Q: What does DFT-HSE06 give for tetragonal Li2HgTe2 [I4/mmm]?
A: The strong-absorption onset (α = 10 μm⁻¹) is 3.010 eV, the optical reflectivity at a wavelength of 589 nm is 21.24 %, the refractive index at a wavelength of 589 nm is 2.701, the Im(ñ) at 589 nm is 0.146, the refractive index at a wavelength of 193 nm is 1.798 and the Im(ñ) at 193 nm is 2.000.

Q: What does evGW@r2SCAN give for Ga4Si3GeO14 [R-3m]?
A: The strong-absorption onset (α = 10 μm⁻¹) is 5.984 eV, the optical reflectivity at a wavelength of 589 nm is 9.073 %, the refractive index at a wavelength of 589 nm is 1.862, the Im(ñ) at 589 nm is 0.000, the refractive index at a wavelength of 193 nm is 2.155 and the Im(ñ) at 193 nm is 0.180.

Q: What does DFT-HSE06 give for cubic Pb2AlTaO6 [Fm-3m]?
A: The strong-absorption onset (α = 10 μm⁻¹) is 4.639 eV, the optical reflectivity at a wavelength of 589 nm is 16.40 %, the refractive index at a wavelength of 589 nm is 2.361, the Im(ñ) at 589 nm is 0.000 and the Im(ñ) at 193 nm is 1.554.

Task: estimate the SCAN+rVV10 result for cubic PbZrS3 [Pm-3m].
Answer: strong-absorption onset (α = 10 μm⁻¹) 1.695 eV, optical reflectivity at a wavelength of 589 nm 47.44 %, refractive index at a wavelength of 589 nm 4.653, Im(ñ) at 589 nm 1.859, refractive index at a wavelength of 193 nm 1.091 and Im(ñ) at 193 nm 1.320

Task: estimate the DFT-HSE06 result for CuGa4AlTe8 [P-42m] (+3% uniaxial strain along [001], other dimensions held).
Answer: strong-absorption onset (α = 10 μm⁻¹) 2.482 eV, optical reflectivity at a wavelength of 589 nm 27.62 %, refractive index at a wavelength of 589 nm 3.189, Im(ñ) at 589 nm 0.275, refractive index at a wavelength of 193 nm 1.804 and Im(ñ) at 193 nm 2.388

Task: estimate the M08-HX result for In4Al2Sb3As3 [P-4m2].
Answer: strong-absorption onset (α = 10 μm⁻¹) 3.543 eV, optical reflectivity at a wavelength of 589 nm 22.97 %, refractive index at a wavelength of 589 nm 2.841, refractive index at a wavelength of 193 nm 3.884 and Im(ñ) at 193 nm 2.732

Q: What does DFT-HSE06 give for monoclinic AgGaSO [Pc] (ordering with P1 symmetry, 50% of pairs unlike)?
A: The strong-absorption onset (α = 10 μm⁻¹) is 3.257 eV, the optical reflectivity at a wavelength of 589 nm is 18.69 %, the refractive index at a wavelength of 589 nm is 2.522, the refractive index at a wavelength of 193 nm is 2.426 and the Im(ñ) at 193 nm is 1.210.

Q: What does DFT (LDA) give for tetragonal MgCu2GeSe4 [I-4]?
A: The strong-absorption onset (α = 10 μm⁻¹) is 1.077 eV, the optical reflectivity at a wavelength of 589 nm is 26.81 %, the refractive index at a wavelength of 589 nm is 2.800, the Im(ñ) at 589 nm is 0.929, the refractive index at a wavelength of 193 nm is 2.197 and the Im(ñ) at 193 nm is 2.244.